DFT results

## BaPt2ZnAl in I-4m2
r2SCAN results
L* value: 79
a* (CIELAB colour): 4
b*: 9
CIE 1976 a,b chroma: 10

## Y2Zn6Al in C2/m
r2SCAN results
L* value: 80
a* (CIELAB colour): 0.00
b*: 2
CIE 1976 a,b chroma: 2

## Ca2Ru2Zn in Immm
r2SCAN results
L* value: 77
a* (CIELAB colour): 1
b*: 0.00
CIE 1976 a,b chroma: 1

## Rb2Pt2Cd in R-3m
r2SCAN+rVV10 results
L* value: 69
a* (CIELAB colour): 0.00
b*: 14
CIE 1976 a,b chroma: 14

## ordered RuGa0.2Al0.8 in P4/mmm
r2SCAN results
L* value: 62
a* (CIELAB colour): 29
CIE 1976 a,b chroma: 30

## Ti2Ni2PdPtAl2 in P-4m2
r2SCAN results
L* value: 74
a* (CIELAB colour): -2
b*: -2
CIE 1976 a,b chroma: 2

## SrCu5Ga7 in Imm2
r2SCAN results
L* value: 87
a* (CIELAB colour): 0.00
b*: 2
CIE 1976 a,b chroma: 2

## AcTl2O in P4/nmm
r2SCAN+rVV10 results
L* value: 83
a* (CIELAB colour): -4
b*: 7
CIE 1976 a,b chroma: 8